DFT results

Al$_{16}$Ir$_{7}$Mg$_{6}$ (space group Fm$\bar{3}$m)
functional: r2SCAN meta-GGA
interband ε2 (0.5 eV): 84
interband ε2 (0.75 eV): 54
interband ε2 (1 eV): 55
interband ε2 (1.25 eV): 30
interband ε2 (1.5 eV): 20
interband ε2 (2 eV): 14